Computed values

Task: estimate the LDA result for MnHfSb2 in P-3m1.
Answer: average DOS within approximately ±0.4 eV of the Fermi level 0.677 states/eV per atom, spin polarisation in the vicinity of the Fermi level -9.39 % and max. atomic spin moment ms 3.422 μ_B

Task: estimate the r2SCAN shifted to the HSE06 gap result for Pd2As2O7 in #15.
Answer: energy at which direct absorption first reaches 1 per micrometre 2.91 eV, calculated absorption edge offset above Eg 0.14 eV, energy at which direct absorption first reaches 10 per micrometre 3.04 eV, α_dir(589 nm) 0.00 per μm and ideal solar conversion efficiency of a 0.5 micron thick PV cell without phonon-assisted absorption 5.5 %

Q: What does r2SCAN with HSE06 band edges give for the point defect V_O in Ba2MgMoO6 in #225 (remark: further charges may be stable)?
A: The (2+/+) thermodynamic transition level above the valence band edge is 2.48 eV and the (2+/+) thermodynamic transition level below the conduction band edge is 0.98 eV.

Task: estimate the r2SCAN result for TiPd6Sb in P4/mmm.
Answer: absorption cross section per unit volume of a small sphere in water from 400 to 700 nm 11 μm²/μm³ and absorption cross section per unit volume of a small sphere in water from 700 to 1350 nm 2.7 μm²/μm³